First-principles data

With DFT (LDA), we obtain for In6GaP7 [R3, No. 146] a volume of the conventional unit cell (hexagonal axes, 42 atoms) of 1007 Å³.
With PBE+D3(BJ), we obtain for Ta2Mo2S7Se [P3m1] a unit cell volume of 220.3 Å³ and a number of formula units Z of 1.